DFT results

Crystal & Space group & Method & Remark & Maximum local magnetic moment [Bohr magnetons] & μ_0M_s [T] & Energy change from FM to the most stable non-FM ordering [meV per magnetic atom] \\
\hline
platinum molybdenum selenide Pt$_{15}$MoSe$_{16}$ & Fmm2 & DFT (r2SCAN) & the magnetic order is undecided & 2.46 & 0.00 & -2 \\